DFT results

We ran HSEsol on wulfenite (PbMoO₄) and found that its magnetic moment is 0.00 μB/formula unit.
We ran DFT (r2SCAN) on intermetallic SrMg₂Au₄ (space group No. 139) and found that its magnetic moment is 0.00 μB/formula unit.
We ran DFT (r2SCAN) on strontium calcium nitride (Sr₂Ca₃N₆) (space group No. 12) and found that its magnetic moment is 0.84 μB/formula unit.
We ran DFT (r2SCAN) on titanium tungsten carbide (Ti₃WC₄) (space group No. 166) and found that its magnetic moment is 0.00 μB/formula unit.
We ran HSE06+D3 on RbPO3 (space group Pna21) and found that its magnetic moment is 0.00 μB/formula unit.
When In₂SeS₅ (space group No. 1) is calculated with r2SCAN+rVV10, the magnetic moment is 0.00 μB/formula unit.
We ran r2SCAN+rVV10 on BiAsTe₃ (space group No. 11) and found that its magnetic moment is 0.00 μB/formula unit.
When CsOs2O6 (space group Fd-3m) is calculated with BEEF-vdW, the magnetic moment is 0.00 μB/formula unit.
When AgFeSe2 (space group Pna21) is calculated with DFT (r2SCAN), the magnetic moment is 0.00 μB/formula unit.
When intermetallic VPt (space group No. 221) is calculated with WC, the magnetic moment is 1.91 μB/formula unit.
When Ti₂N₂IBr (space group No. 59) is calculated with r2SCAN+D4, the magnetic moment is 0.00 μB/formula unit.
We ran r2SCAN+rVV10 on C12H32Br2CuO10 (space group P-1) and found that its magnetic moment is 1.00 μB/formula unit.
When iron oxide (Fe₂O₃) (space group No. 15) is calculated with r2SCAN+U, the magnetic moment is 2.5 μB/formula unit.
When intermetallic La₅Y₃ (space group No. 123) is calculated with DFT (r2SCAN), the magnetic moment is 0.00 μB/formula unit.
When indium iodide (InI) (space group No. 63) is calculated with DFT (PBEsol), the magnetic moment is 0.00 μB/formula unit.
When chromium niobium carbide (Cr₅NbC₆) (space group No. 47) is calculated with DFT-LDA (remark: doubtful; another spin order may be lower), the magnetic moment is 4.08 μB/formula unit.
We ran DFT (r2SCAN) on CuAlSi₂As₄ (space group No. 31) and found that its magnetic moment is 0.00 μB/formula unit.
We ran r2SCAN+rVV10 on hafnium tantalum germanide (HfTaGe) (space group No. 62) and found that its magnetic moment is 0.00 μB/formula unit.
We ran DFT (r2SCAN) on Mn5Si (space group Cmmm) (remark: doubtful) and found that its magnetic moment is 2.55 μB/formula unit.
We ran DFT (r2SCAN) on cesium uranium oxide (Cs₅UO₆) (space group No. 12) and found that its magnetic moment is 1.00 μB/formula unit.
When Th4Bi3 (space group I-43d) is calculated with r2SCAN+rVV10, the magnetic moment is 0.00 μB/formula unit.
We ran rev-vdW-DF2 on CrBr2 (space group P42/mnm) and found that its magnetic moment is 4.00 μB/formula unit.
We ran DFT (r2SCAN) on CsMnFeSb2 (space group P42/mmc) and found that its magnetic moment is 0.00 μB/formula unit.
We ran DFT (r2SCAN) on RuGe₈Te₂ (space group No. 164) and found that its magnetic moment is 0.00 μB/formula unit.